H3LaRh (space group Pm-3m, No. 221) / r²SCAN / net moment 0.00 μB per formula unit